Calculations on Ir5 Pt1 (No. 123) with LDA yield a cell volume per atom of 13.9 Å^3/atom. With r²SCAN, we obtain for LaGaSe2 (Pm) (remark: signs depend on the cell's orientation) a nonlinear optical coefficient d33 of -43.3 pm/V, a nonlinear optical coefficient d11 of -32.8 pm/V, a nonlinear optical coefficient d32 of 31.0 pm/V, a nonlinear optical coefficient d12 of -20.3 pm/V, a nonlinear optical coefficient d31 of 15.0 pm/V and a nonlinear optical coefficient d13 of -14.5 pm/V. Calculations on Ta2PdSe7 (C2/m) with r2SCAN+rVV10 yield a Drude plasma frequency of 0.79 eV, a root-mean-square Fermi velocity of 2.22 ×10⁵ m/s, a product of resistivity and mean free path of 192 ×10⁻¹⁶ Ω m², a lowest free-carrier plasma energy of 0.44 eV, a maximum Drude plasma frequency of 1.04 eV and a ρλ product along the best axis of 114 ×10⁻¹⁶ Ω m². Calculations on Fm-3m Co(111)/P4mm PbTiO3(100) with r2SCAN+rVV10 yield a shortest film–substrate distance of 2.01 Å and an interface dipole (ID) of 1.11 eV.